DFT results

NiPd3 (Pm-3m)
functional: r²SCAN
unit cell volume (4 atoms): 56.00 Å³